{"compound": "aeschynite-type YCrWO6", "method": "r2SCAN+U and HSE06", "highest polar LO phonon frequency [cm⁻¹]": 895}
{"compound": "Cu2WO6", "space_group": "P42/mnm, #136", "method": "r2SCAN+U", "calculated band-gap energy [eV]": 0.6}
{"compound": "YPS", "space_group": "P4/nmm", "method": "r²SCAN", "D_calc [g/cm^3]": 4.33}
{"compound": "Fe4CoNi", "space_group": "C2/m, #12", "method": "r²SCAN", "net magnetization [μB per atom]": 2.3}